Calculated properties

Pb4MgTi2WO12 [Pmm2]
functional: r2SCAN
total magnetic moment per formula unit: 0.00 μB

rhombohedral Sc8C4N [R-3m]
functional: r2SCAN
total magnetic moment per formula unit: 1.09 μB

trigonal Tl2PdTe3 [P-3m1]
functional: PBEsol
total magnetic moment per formula unit: 0.00 μB

monoclinic YBiIrO5 [C2/m]
functional: r2SCAN+rVV10
total magnetic moment per formula unit: 0.00 μB